First-principles data

CuFe2O4 in C2/c was studied in r2SCAN meta-GGA, where its cell volume V equals 291.8 Å³, its number of formula units Z equals 4 and its volume per atom equals 10.42 Å³.

cubic WTi3C in Pm-3m was studied in r2SCAN meta-GGA, where its cell volume V equals 72.20 Å³ and its number of atoms in the cell equals 5.

rhombohedral Rh3Ni3Ti2 in R-3m was studied in GGA-PBEsol, where its cell volume V (hexagonal axes) equals 302.9 Å³, its number of atoms in the cell equals 24 and its volume per atom equals 12.62 Å³.

Within r2SCAN meta-GGA, orthorhombic Zn2Au2Y3Si4 in Immm is found to have a cell volume V of 418.2 Å³, a number of formula units Z of 2 and a volume per atom of 19.01 Å³.

orthorhombic BiAgCa in Pnma was studied in HSE06 hybrid DFT, where its cell volume V (Z = 4) equals 322.1 Å³.

tetragonal InNiYSi2 in I-4m2 was studied in optB86b-vdW, where its cell volume V equals 175.6 Å³ and its number of formula units Z equals 2.

Within r2SCAN meta-GGA, tetragonal Ir2NbTa in P4/mmm is found to have a cell volume V of 63.53 Å³, a number of formula units Z of 1 and a volume per atom of 15.88 Å³.

Within GGA-PBEsol, rhombohedral Be3Mg2S2Se3 in R3m is found to have a cell volume V (hexagonal axes) of 571.5 Å³, a number of formula units Z of 3 and a volume per atom of 19.05 Å³.

Within r2SCAN meta-GGA, triclinic Al2La13 in P-1 is found to have a cell volume V (Z = 1) of 517.5 Å³ and a volume per atom of 34.50 Å³.

Within r2SCAN meta-GGA, cubic RuLaNaH6 in F-43m is found to have a cell volume V of 387.7 Å³, a number of formula units Z of 4 and a volume per atom of 10.77 Å³.

trigonal CuNi3Ti in P-3m1 was studied in r2SCAN meta-GGA, where its cell volume V equals 455.6 Å³, its number of atoms in the cell equals 40 and its volume per atom equals 11.39 Å³.

Within GGA-PBE, BaGa2Ge2O8 in P21/c is found to have a cell volume V of 850.7 Å³ and a number of atoms in the cell of 52.

double perovskite IrCeSr2O6 was studied in GGA-PBE, where its cell volume V (20 atoms) equals 288.0 Å³.

CuNiZn2 in P4/mmm was studied in SOGGA, where its cell volume V (4 atoms) equals 47.16 Å³.

Within MACE-MPA-0+D3(BJ) (machine-learned potential), O3-CoNaO2 is found to have a cell volume V (hexagonal axes) of 115.4 Å³ and a number of atoms in the cell of 12.

1T-PtS2 in P-3m1 was studied in optB88-vdW, where its cell volume V (3 atoms) equals 56.40 Å³ and its volume per atom equals 18.80 Å³.

cubic Hg2AcCa in Fm-3m was studied in r²SCAN+rVV10, where its cell volume V (16 atoms) equals 470.2 Å³ and its volume per atom equals 29.39 Å³.

monoclinic RbO3 in P2_1/c was studied in HSEsol, where its cell volume V (16 atoms) equals 281.0 Å³ and its volume per atom equals 17.56 Å³.

trigonal PdNi in P-3m1 was studied in LAK, where its cell volume V equals 56.03 Å³ and its number of formula units Z equals 2.

Within r2SCAN meta-GGA, tetragonal V8Ti in I4/mmm is found to have a cell volume V (Z = 2) of 249.8 Å³ and a volume per atom of 13.88 Å³.

tetragonal GaCd2CuS4 in I-42m was studied in r2SCAN meta-GGA, where its cell volume V (Z = 2) equals 349.8 Å³.

Within r²SCAN+rVV10, monoclinic Ag2Ba2Se3 in C2/m is found to have a cell volume V (28 atoms) of 784.8 Å³ and a volume per atom of 28.03 Å³.

tetragonal InAgTe2 in I-42d was studied in PBEsol+D3(BJ), where its cell volume V equals 508.9 Å³ and its number of formula units Z equals 4.

orthorhombic HgCd2MgSe4 in Pmm2 was studied in r2SCAN meta-GGA, where its cell volume V (8 atoms) equals 226.7 Å³.

Within r2SCAN meta-GGA, tetragonal Cu3Pd in I4/mmm is found to have a cell volume V of 198.1 Å³ and a number of atoms in the cell of 16.

Within PET-OMAD-S (machine-learned potential), trigonal MoTi2N3 in P-3m1 is found to have a cell volume V (Z = 1) of 56.78 Å³ and a volume per atom of 9.463 Å³.

tetragonal GaNi2Mn2 in I4/mmm was studied in r²SCAN+rVV10, where its cell volume V (10 atoms) equals 122.8 Å³.

Within r2SCAN meta-GGA, tetragonal SnTbTe in P4/nmm is found to have a cell volume V of 169.7 Å³, a number of atoms in the cell of 6 and a volume per atom of 28.28 Å³.

Within GGA-PBEsol, trigonal Pd2Rh in P-3m1 is found to have a cell volume V of 42.57 Å³ and a number of atoms in the cell of 3.

Within r2SCAN meta-GGA, Ba5Fe11O20(BO3) in P1 is found to have a cell volume V of 582.4 Å³, a number of atoms in the cell of 40 and a volume per atom of 14.56 Å³.

tetragonal Al16Fe3La4 in P4/mmm was studied in r2SCAN meta-GGA, where its cell volume V (23 atoms) equals 447.8 Å³.

trigonal PtFe2Co3 in P3m1 was studied in r2SCAN meta-GGA, where its cell volume V (6 atoms) equals 73.42 Å³ and its volume per atom equals 12.24 Å³.